DFT results

| crystal | symmetry | case | method | δ(Sn) relative to CaSnO3 or SnO2 [mm/s] | quadrupole splitting ΔEQ of Sn [mm/s] | Vzz(Sn) [×10²¹ V/m²] | EFG asymmetry parameter η at the Sn site |
|---|---|---|---|---|---|---|---|
| SnGaBiO5 | C2/c | 119Sn Mössbauer effect | r²SCAN | 0.07 | -0.89 | 10.5 | 0.34 |
| SnInSr2O6 | P21/c | 119Sn Mössbauer effect | r²SCAN | 0.10 | -0.11 | 1.31 | 0.18 |
| SnAu2Ca2 | P4/mbm | 119Sn Mössbauer effect | r²SCAN | 2.16 | -0.44 | 5.33 | 0.00 |
| SnGa5SrBa4 | P-6m2 | 119Sn Mössbauer effect | r²SCAN | 1.88 | 0.10 | -1.24 | 0.00 |
| Sn2Pd9Te | P4/mmm | 119Sn Mössbauer effect | r²SCAN | 1.67 | 0.09 | -1.08 | 0.00 |
| Sn2MoTi5 | I4/mmm | 119Sn Mössbauer effect | r²SCAN | 1.67 | 0.77 | -9.27 | 0.05 |
| SnSr2AsP | P21/m | 119Sn Mössbauer effect | r²SCAN+rVV10 | 2.11 | 1.14 | -13.7 | 0.11 |
| SnCaP4O12 | C2/c | 119Sn Mössbauer effect | r²SCAN | 4.67 | 0.16 | -1.76 | 0.90 |
| SnGa3Ni2La2 | Cmmm | 119Sn Mössbauer effect | r²SCAN | 1.69 | -1.47 | 17.1 | 0.47 |
| Sn2InLaCl8 | P-1 | 119Sn Mössbauer effect | r²SCAN+rVV10 | 3.93 | 1.19 | -14.2 | 0.16 |
| Yb2Sn2O7 | Fd-3m | 119Sn Mössbauer spectrum | r²SCAN | 0.12 | -0.89 | 10.8 | 0.00 |
| gamma-SnF2 | - | 119Sn Mössbauer effect | r²SCAN | 3.50 | 1.84 | -22.1 | 0.17 |
| SnCoKO4 | P2/m | 119Sn Mössbauer effect | r²SCAN | 0.39 | -0.83 | 9.77 | 0.40 |
| Zn2SnSiN4 | Pmn21 | 119Sn Mössbauer spectrum | r²SCAN | 0.94 | -0.45 | 5.39 | 0.22 |
| Sn4Ag3Ca2 | Fmmm | 119Sn Mössbauer effect | r²SCAN | 2.36 | 0.68 | -8.07 | 0.36 |
| NiRhPdSn | I-4m2 | 119Sn Mössbauer spectrum | r²SCAN | 1.36 | 0.36 | -4.28 | 0.19 |
| Sc8CoSn2 | Immm | 119Sn Mössbauer spectrum | r²SCAN | 1.55 | 0.40 | -4.83 | 0.03 |
| Sn4Ir | I41/acd | 119Sn Mössbauer effect | r²SCAN | 2.19 | -1.02 | 11.4 | 0.68 |
| SnRh2BaSb | P4/nmm | 119Sn Mössbauer effect | r²SCAN | 1.83 | 0.91 | -11.0 | 0.00 |
| SnP4O12 | C2/c | 119Sn Mössbauer effect | r²SCAN | -0.43 | 0.63 | -7.65 | 0.06 |
| SnZrSc2B | P4/mmm | 119Sn Mössbauer effect | r²SCAN | 1.60 | 0.05 | -0.55 | 0.00 |
| Sn2CeNa3S6 | C2/m | 119Sn Mössbauer effect | r²SCAN | 3.16 | -0.05 | 0.61 | 0.11 |
| SnNbSb | Fddd | 119Sn Mössbauer effect | r²SCAN | 2.09 | 2.06 | -24.3 | 0.36 |
| SnCoEr | Pnma | 119Sn Mössbauer effect | r²SCAN | 1.61 | -0.50 | 5.78 | 0.52 |